DFT results

Task: estimate the r2SCAN result for a (01-12) slab of MnCN2 (R-3m, no. 166).
Answer: surface energy γ 0.4 J/m²

Q: What does r2SCAN give for a (20-1) slab of NiCoGd3 (C2/m, no. 12) (Gd-terminated, with Gd and Co beneath)?
A: The surface energy γ is 0.9 J/m².